DFT results

ZrSiTe (Cmcm) by DFT-PBE => cell volume (12 atoms) 303.6 Å³
Ga6N (Immm) by DFT-HSE06 => unit cell volume 535.9 Å³, number of formula units Z 4
Sb2S3 (C2/m) by r2SCAN+D3(BJ) => unit-cell volume 507.3 Å³, number of atoms in the cell 20
Be4FeRu3Si4 (Imm2) by SevenNet-0 (machine-learned potential) => volume of the conventional unit cell 267.3 Å³, number of formula units Z 2, volume per atom 11.14 Å³
PdRuSi (P-62m) by PET-OMat-S (machine-learned potential) => unit cell volume 127.5 Å³, number of atoms in the cell 9
HgZnSTe (R3m) by DFT-r2SCAN => cell volume V (hexagonal axes) 325.4 Å³, number of formula units Z 3
L12 AuAg3 (Pm-3m) by WC => unit cell volume 67.20 Å³, number of formula units Z 1
VMnGa (I4mm) by DFT-PBEsol => conventional cell volume 73.91 Å³, number of formula units Z 2